{"compound": "YPtBi", "space_group": "F-43m", "method": "DFT (PBEsol)", "cell volume V [Å³]": 294.1, "number of formula units Z": 4}
{"compound": "SnWO5", "space_group": "No. 38", "method": "HSE06 hybrid DFT", "volume of the unit cell [Å³]": 193.9, "number of atoms in the cell": 14}
{"compound": "ZrNbCN", "space_group": "No. 156", "method": "r2SCAN meta-GGA", "unit cell volume [Å³]": 46.65, "number of formula units Z": 1}
{"compound": "ZnCdSeTe", "space_group": "No. 25", "method": "DFT (PBE)", "unit cell volume [Å³]": 118.4, "number of atoms in the cell": 4, "volume per atom [Å³]": 29.60}
{"compound": "ScInAlN3", "space_group": "No. 156", "method": "DFT-LDA", "unit cell volume (6 atoms) [Å³]": 63.12}
{"compound": "Rb4Al3In3", "space_group": "No. 44", "method": "DFT (PBEsol)", "cell volume V [Å³]": 684.7, "number of atoms in the cell": 20, "volume per atom [Å³]": 34.23}
{"compound": "Ir3TeBr7", "space_group": "Cm", "method": "r2SCAN+rVV10", "unit cell volume (Z = 2) [Å³]": 579.0}
{"compound": "HfO2", "space_group": "Pa-3", "method": "PET-MAD-S 1.6 (machine-learned potential)", "cell volume V (Z = 4) [Å³]": 137.2}